GeSeS (space group P21/c), S vacancy by HSE06 -> (2+/0) level relative to the valence band maximum 0.39 eV, (2+/0) level's depth below the conduction band minimum 2.22 eV, acceptor ionization energy (0/-) 2.20 eV, (0/-) level's depth below the conduction band minimum 0.42 eV, (-/2-) level relative to the valence band maximum 2.30 eV, (-/2-) level's depth below the conduction band minimum 0.31 eV
wurtz-stannite AgCd2GaS4, cadmium-site indium by HSE06 (remark: further charges may be stable) -> (+/0) level relative to the valence band maximum 2.19 eV, donor ionization energy (+/0) 0.03 eV
Nb9O21(PO4) (space group I-4), interstitial O by DD-RSH-CAM (remark: By its imaginary polar vibration the perfect crystal would distort at 0 K, and these numbers are for the undistorted form) -> (2+/+) level relative to the valence band maximum 0.98 eV, (2+/+) level's depth below the conduction band minimum 3.80 eV, (+/0) level relative to the valence band maximum 2.47 eV, donor ionization energy (+/0) 2.32 eV, (0/2-) level relative to the valence band maximum 3.28 eV, (0/2-) level's depth below the conduction band minimum 1.51 eV
Zn8TeSe7 (space group F-43m), Zn vacancy, site 16e at 0.62 0.62 0.62 by r2SCAN with HSE06 band edges (remark: further charges may be stable) -> (-/2-) level relative to the valence band maximum 0.66 eV, (-/2-) level's depth below the conduction band minimum 1.47 eV
Li2TaNbO6 (space group #146), tantalum-site titanium by HSE06 (remark: further charges may be stable) -> (3+/2+) level relative to the valence band maximum 1.24 eV, (3+/2+) level's depth below the conduction band minimum 3.91 eV, (2+/-) level relative to the valence band maximum 1.32 eV, (2+/-) level's depth below the conduction band minimum 3.83 eV
BaGe2As2 (space group #105), arsenic-site sulfur by r2SCAN+rVV10 with HSE06 band edges -> (+/0) level relative to the valence band maximum 0.69 eV, donor ionization energy (+/0) 0.01 eV
C (space group #227), lithium at a substitutional site by r2SCAN with HSE06 band edges -> (2-/3-) level relative to the valence band maximum 4.47 eV, (2-/3-) level's depth below the conduction band minimum 0.83 eV
monoclinic HfO2 (space group #14), indium–fluorine complex (In(Hf)–F(i)) by PBE0 (remark: In_Hf–F_i(0) can rearrange into a lower defect; the host may rearrange around In_Hf–F_i(0); In_Hf–F_i can rearrange into a lower defect) -> (0/2-) level relative to the valence band maximum 2.21 eV
hexagonal diamond Si (space group P63/mmc), Si vacancy by DD-RSH-CAM (remark: In silicon so small a cell misses the pairing of the vacancy's bonds, so +1 comes out stable, which it isn't, and in r2SCAN the levels were 0.4 eV off) -> acceptor ionization energy (0/-) 0.42 eV, (0/-) level's depth below the conduction band minimum 0.49 eV, (-/2-) level relative to the valence band maximum 0.70 eV, (-/2-) level's depth below the conduction band minimum 0.21 eV
K2HfH6 (space group P-62m), Hf vacancy by r2SCAN with HSE06 band edges -> (4+/2+) level relative to the valence band maximum 0.05 eV, (4+/2+) level's depth below the conduction band minimum 4.84 eV, (2+/0) level relative to the valence band maximum 2.22 eV, (2+/0) level's depth below the conduction band minimum 2.67 eV, (0/2-) level relative to the valence band maximum 3.84 eV, (0/2-) level's depth below the conduction band minimum 1.05 eV
AgHg2AlTe4 (space group #121), hydrogen interstitial defect by r2SCAN+rVV10 with HSE06 band edges -> (+/-) level relative to the valence band maximum 0.79 eV, (+/-) level's depth below the conduction band minimum 0.18 eV
Ag2MgSnSe4 (space group I-4), Sn vacancy by r2SCAN+rVV10 with HSE06 band edges (remark: further charges may be stable) -> (2+/+) level relative to the valence band maximum 0.36 eV, (2+/+) level's depth below the conduction band minimum 0.94 eV, (+/-) level relative to the valence band maximum 0.84 eV, (+/-) level's depth below the conduction band minimum 0.46 eV
triclinic CaGe2O5, calcium-site lithium by DD-RSH-CAM (remark: further charges may be stable) -> acceptor ionization energy (0/-) 2.52 eV, (0/-) level's depth below the conduction band minimum 3.83 eV
Cd4Se3S (space group #31), cadmium-site iron, 2a site at (0, 0.83, 0.48) by HSE06 -> (+/0) level relative to the valence band maximum 0.47 eV, donor ionization energy (+/0) 1.26 eV
CsTmS2 (space group #166), thulium self-interstitial by r2SCAN+rVV10 with HSE06 band edges (remark: 4f levels left out) -> (3+/2+) level relative to the valence band maximum 2.11 eV, (3+/2+) level's depth below the conduction band minimum 0.89 eV, (2+/+) level relative to the valence band maximum 2.22 eV, (2+/+) level's depth below the conduction band minimum 0.78 eV, (+/0) level relative to the valence band maximum 2.95 eV, donor ionization energy (+/0) 0.05 eV
AgScS2 (space group P-3m1), interstitial H by HSE06 -> (+/-) level relative to the valence band maximum 1.48 eV, (+/-) level's depth below the conduction band minimum 0.46 eV
InGaZnO4 (space group #10), aluminum–nitrogen complex (Al(Ga)–N(O)), long-range-ordered alloy by r2SCAN -> (2+/0) level relative to the valence band maximum 0.05 eV, acceptor ionization energy (0/-) 1.40 eV
Ag2CdGeTe2Se2 (space group #5), silver monovacancy by HSE06 -> acceptor ionization energy (0/-) 0.05 eV, (0/-) level's depth below the conduction band minimum 0.74 eV
MgZn2(AsO4)2 (space group #14), magnesium monovacancy by r2SCAN with HSE06 band edges (remark: further charges may be stable) -> (-/2-) level relative to the valence band maximum 2.32 eV, (-/2-) level's depth below the conduction band minimum 2.57 eV
La18.18Si18.18O63.64 glass, platinum interstitial defect, site average by HSE06 (remark: this method failed its lab check; a learned potential made the glass) -> (2+/0) level relative to the valence band maximum 2.68 eV, (2+/0) level's depth below the conduction band minimum 3.15 eV
SrGeO3 (space group #2), germanium monovacancy, lattice site 2i, frac. coords [0.25, 0.79, 0.71] by r2SCAN with HSE06 band edges -> (2+/+) level relative to the valence band maximum 1.09 eV, (2+/+) level's depth below the conduction band minimum 4.16 eV, (+/0) level relative to the valence band maximum 1.60 eV, donor ionization energy (+/0) 3.64 eV, acceptor ionization energy (0/-) 2.25 eV, (0/-) level's depth below the conduction band minimum 3.00 eV
O1-NiO2, oxygen monovacancy by r2SCAN+rVV10 with HSE06 band edges -> acceptor ionization energy (0/-) 1.77 eV, (0/-) level's depth below the conduction band minimum 0.71 eV
ZnBe2Se3 (space group #9), zinc-site lithium by DD-RSH-CAM -> acceptor ionization energy (0/-) 0.10 eV, (0/-) level's depth below the conduction band minimum 3.88 eV
KTbS2 (space group #166), potassium monovacancy by r2SCAN+rVV10 with HSE06 band edges (remark: further charges may be stable; 4f levels left out) -> (+/0) level relative to the valence band maximum 0.29 eV, donor ionization energy (+/0) 2.91 eV, acceptor ionization energy (0/-) 0.37 eV, (0/-) level's depth below the conduction band minimum 2.83 eV